Computed values

We ran r2SCAN+U on Cs4 Cu5 F24 Ga1 Li2 in #10 and found that its bulk modulus is 53 GPa.
We ran DFT (PBEsol) on Hg1 Te3 Zn2 in #5 and found that its bulk modulus is 44 GPa.
We ran BEEF-vdW on I4 Mg1 V1 in #10 and found that its bulk modulus is 14 GPa.
We ran r2SCAN+rVV10 on bismuth selenoiodide (BiSeI) in #62 and found that its bulk modulus is 21 GPa.
When Sr2EuSbO6 in P21/c is calculated with DFT (r2SCAN), the bulk modulus is 138 GPa.
When Br3 Cd1 P1 Zn2 in #6 is calculated with r2SCAN+rVV10, the bulk modulus is 29 GPa.
When CaLaNi4Ge4 in P4/mmm is calculated with DFT (r2SCAN), the bulk modulus is 104 GPa.
We ran DFT (r2SCAN) on Al1 In2 Ir2 Ni1 Ti3 in #38 and found that its bulk modulus is 166 GPa.
We ran DFT (r2SCAN) on Ca1 Ge3 in #139 and found that its bulk modulus is 55 GPa.
When Ru4ZnSi3 in P-4m2 is calculated with DFT (r2SCAN), the bulk modulus is 259 GPa.
When La2 Rh2 Si1 in #15 is calculated with DFT (r2SCAN), the bulk modulus is 88 GPa.
When As1 B3 Se2 in #160 is calculated with r2SCAN+rVV10, the bulk modulus is 60 GPa.
When Ga1 Li1 Ni1 Zr1 in #216 is calculated with DFT (r2SCAN), the bulk modulus is 124 GPa.
We ran DFT (r2SCAN) on Cu1 Na1 Te2 in #14 and found that its bulk modulus is 23 GPa.
We ran DFT (r2SCAN) on K4 Si23 in #223 and found that its bulk modulus is 80 GPa. When it is measured, the bulk modulus is 86 GPa (clathrate, 298 K, XRD).
We ran r2SCAN+rVV10 on Cr2AsTe6 in P-31m and found that its bulk modulus is 49 GPa.